compound & space group & theory & result \\
\hline
LaOsGe3 & I4mm & DFT-PBEsol & unit cell volume (Z = 2) 197.1 Å³ \\
orthorhombic BaCaSnAsP & Cmc2$_{1}$, #36 & DFT-r2SCAN & volume of the unit cell 593.0 Å³; number of atoms in the cell 20 \\
triclinic BiSb$_{3}$P$_{4}$Se$_{4}$ & P1, #1 & r²SCAN+D3(BJ) & volume of the unit cell (Z = 1) 339.7 Å³ \\
orthorhombic PdNiGe$_{2}$ & Pmc2$_{1}$, #26 & PET-OMat-S (machine-learned potential) & unit cell volume (Z = 2) 120.9 Å³; volume per atom 15.11 Å³ \\
Pd & Fm-3m & DFT-PBEsol & unit cell volume 58.39 Å³; number of atoms in the cell 4 \\
Ba4MgCd & P4/mmm & DFT-r2SCAN & unit cell volume 294.1 Å³; number of atoms in the cell 6; volume per atom 49.02 Å³ \\
orthorhombic Cd$_{3}$HgSe$_{4}$ & Amm2, #38 & DFT-r2SCAN & unit cell volume 465.6 Å³; number of formula units Z 2 \\
cubic NaSrHgBi & F-43m, #216 & DFT-PBEsol & volume of the unit cell (16 atoms) 472.5 Å³ \\
CuAsO3 & Pmma & r²SCAN+rVV10 & volume of the conventional unit cell (Z = 4) 245.0 Å³ \\
trigonal ZrTi$_{3}$N$_{2}$S$_{2}$ & P3m1, #156 & DFT (LDA) & volume of the conventional unit cell 97.42 Å³; number of atoms in the cell 8; volume per atom 12.18 Å³ \\
Mn2AgSnS4 & I-4 & MACE-MPA-0 (machine-learned potential) & unit cell volume (Z = 2) 380.1 Å³ \\
tetragonal Cs$_{4}$FeO$_{4}$ & I-4, #82 & DFT-PBE & cell volume 477.9 Å³; number of atoms in the cell 18 \\
monoclinic PbIBr$_{2}$ & C2/m, #12 & r²SCAN+rVV10 & unit cell volume (Z = 4) 639.5 Å³ \\
LiGdGe30Te24Se8 & Cm & r²SCAN+rVV10 & conventional cell volume 3387 Å³; number of atoms in the cell 128; volume per atom 26.46 Å³ \\
cubic PdTeSe & P2$_{1}$3, #198 & DFT (LDA) & volume of the conventional unit cell 251.1 Å³; number of formula units Z 4 \\
monoclinic Ca$_{2}$BiMnO$_{6}$ & P2$_{1}$/c, #14 & DFT-r2SCAN & unit cell volume (Z = 2) 245.0 Å³ \\
FeCoNi2Pt4 & I4/mmm & DFT-PBEsol & conventional cell volume 208.7 Å³; number of formula units Z 2 \\
MnO & P-62m & SOGGA11 & unit cell volume 71.83 Å³; number of formula units Z 3 \\
monoclinic YAg$_{3}$P$_{2}$S$_{8}$ & C2/c, #15 & DFT-HSE06 & unit cell volume (56 atoms) 1270 Å³ \\
tetragonal PuOs$_{2}$Sn$_{2}$ & I4/mmm, #139 & DFT-r2SCAN & unit cell volume 216.6 Å³; number of formula units Z 2 \\
monoclinic CrAs$_{2}$O$_{7}$ & P2$_{1}$, #4 & r²SCAN+U & unit-cell volume 270.6 Å³; number of formula units Z 2 \\
tetragonal CsCd$_{2}$GaSe$_{4}$ & I-42m, #121 & PET-OMAD-S (machine-learned potential) & volume of the unit cell (16 atoms) 462.7 Å³ \\
monoclinic Ag$_{2}$GeTeS$_{2}$ & Cc, #9 & DFT-r2SCAN & volume of the unit cell (Z = 4) 600.2 Å³; volume per atom 25.01 Å³ \\
tetragonal GaAlO$_{3}$ & I4/mcm, #140 & DFT-PBEsol & unit cell volume 187.7 Å³; number of atoms in the cell 20 \\